* Ni4Ge3Si (space group Pm): r2SCAN meta-GGA mean Bader charge (Ni) -0.24 e, mean Bader charge (Ge) 0.17 e, mean Bader charge (Si) 0.47 e
* NiCu4Zn15 (space group P4/mmm): r2SCAN meta-GGA interband ε2 (3 eV) 12, interband ε2 (5 eV) 5.5
* P63/mmc RhTe(10-10) on F-43m SiGe(110): r²SCAN+rVV10 (remark: this method failed a lab check: work of separation) work of separation 2.00 J/m²
* MgGeP2 (space group P-4m2): r2SCAN meta-GGA isochoric specific heat at 298 K 0.545 J/(g K)
* Lu3O4Br (space group P4/mmm): optB86b-vdW formation energy -3.37 eV/atom
* SiS2 (space group P21/c): HSE06 hybrid DFT theoretical least direct gap 4.17 eV
* Ba2Pd4Ge3Bi (space group P-4m2): r2SCAN meta-GGA states at the Fermi level per eV per atom of its element (Ba 5d) 0.46, states at the Fermi level per eV per atom of its element (Pd 4d) 0.29, states at the Fermi level per eV per atom of its element (Ge 4s) 0.056, states at the Fermi level per eV per atom of its element (Ge 4p) 0.68, states at the Fermi level per eV per atom of its element (Bi 6s) 0.037, states at the Fermi level per eV per atom of its element (Bi 6p) 0.44
* SrV2O6 (space group C2/m): GAM lowest optical phonon at the zone centre (negative if imaginary) 95.42 cm⁻¹
* CsCaNpCl6 (space group P-31c): r²SCAN+rVV10 shifted to the HSE06 gap refractive index at 589 nm (across c) 1.62, refractive index at 589 nm (along c) 1.60
* Li3TaO4 (space group I4/mmm): r2SCAN meta-GGA hole mass (in the ab plane) 1.4 m_e, hole mass (along c) 8.6 m_e
* Mn2Co5Pt (space group P4mm): GGA-PBEsol formation energy 0.06 eV/atom
* CeS2Br2 (space group C2/m): HSE06 hybrid DFT theoretical layer band gap 1.80 eV